Calculations on Sc$_2$InYN$_4$ (space group P2/m) with GGA-PBEsol yield a unit-cell volume (8 atoms) of 98.59 Å³.

With HSE06 hybrid DFT, we obtain for URe$_2$ (space group Fd$\bar{3}$m) (remark: doubtful) a unit cell volume (24 atoms) of 436.1 Å³ and a volume per atom of 18.17 Å³.

Calculations on HfN (space group P6$_3$/mmc) with r2SCAN meta-GGA yield a volume of the unit cell of 46.45 Å³ and a number of formula units Z of 2.

Calculations on ordered Mg$_{0.8}$Cd$_{0.2}$Se (space group Cmc2$_1$) with r²SCAN+rVV10 yield a volume of the unit cell of 1058 Å³, a number of atoms in the cell of 40 and a volume per atom of 26.45 Å³.

With SevenNet-l3i5 (machine-learned potential), we obtain for CsKPdI2Cl2 (space group P2/m) a conventional cell volume of 278.9 Å³ and a number of formula units Z of 1.

Calculations on Mg$_4$TlSb$_2$As (space group P4/mmm) with r2SCAN meta-GGA yield a volume of the conventional unit cell (Z = 1) of 222.8 Å³.

Calculations on PCl$_3$ (space group P2$_1$) with r²SCAN+D4 yield a cell volume V of 225.6 Å³ and a number of atoms in the cell of 8.

With GFN1-xTB (tight binding), we obtain for InAl$_4$As$_4$Bi (space group R3m) a unit cell volume (hexagonal axes, 30 atoms) of 753.6 Å³ and a volume per atom of 25.12 Å³.

With rev-vdW-DF2, we obtain for Ca$_2$HgBr$_6$ (space group C2/m) a unit cell volume of 567.0 Å³ and a number of atoms in the cell of 18.

With r2SCAN meta-GGA, we obtain for CaO$_2$ (space group Immm) a cell volume V (6 atoms) of 76.84 Å³.

With r²SCAN+rVV10, we obtain for Li2PtF6 (space group P42/mnm) a unit-cell volume of 191.0 Å³ and a number of atoms in the cell of 18.

With GGA-PBEsol, we obtain for Y2Sc2Ga3N7 (space group Imm2) a unit cell volume (28 atoms) of 320.1 Å³.

With GGA-PBE, we obtain for CdZn$_2$S$_3$ (space group I$\bar{4}$m2) a cell volume V of 264.5 Å³ and a number of atoms in the cell of 12.

Calculations on Sc2SiO5 (space group I41/amd) with PET-MAD-S 1.6 (machine-learned potential) yield a volume of the conventional unit cell of 397.0 Å³ and a number of atoms in the cell of 32.

Calculations on Ti3Te4Se2 (space group P3m1) with r²SCAN+rVV10 yield a volume of the unit cell of 231.5 Å³ and a number of atoms in the cell of 9.

With GGA-PBE, we obtain for HfO$_2$ (space group P4$_2$/nmc) a volume of the unit cell of 67.34 Å³, a number of atoms in the cell of 6 and a volume per atom of 11.22 Å³.

With GGA-PBEsol, we obtain for TaRh (space group P4/mmm) a unit cell volume (2 atoms) of 30.77 Å³.

Calculations on Cu3ZnSSe3 (space group Pm) with GGA-PBE yield a volume of the unit cell of 166.0 Å³ and a number of formula units Z of 1.

With r2SCAN meta-GGA, we obtain for TiHfCAs (space group P$\bar{6}$m2) a unit cell volume of 116.8 Å³, a number of formula units Z of 2 and a volume per atom of 14.60 Å³.

Calculations on Hf$_2$N$_2$Po (space group P2$_1$/m) with r2SCAN meta-GGA yield a volume of the conventional unit cell of 187.2 Å³ and a number of atoms in the cell of 10.

Calculations on Na$_3$TaS$_4$ (space group I$\bar{4}$2m) with HSE06 hybrid DFT yield a conventional cell volume (Z = 2) of 455.0 Å³.

Calculations on K$_6$O$_2$ClBr (space group Cmmm) with HSE06 hybrid DFT yield a unit cell volume of 559.3 Å³ and a number of formula units Z of 2.

Calculations on hexagonal Gd$_2$O$_3$ with GGA-PBE yield a unit cell volume of 72.34 Å³, a number of formula units Z of 1 and a volume per atom of 14.47 Å³.

With rev-vdW-DF2, we obtain for ordered Bi$_2$S$_{0.5}$Te$_{2.5}$ (space group Cm) a cell volume (20 atoms) of 669.5 Å³.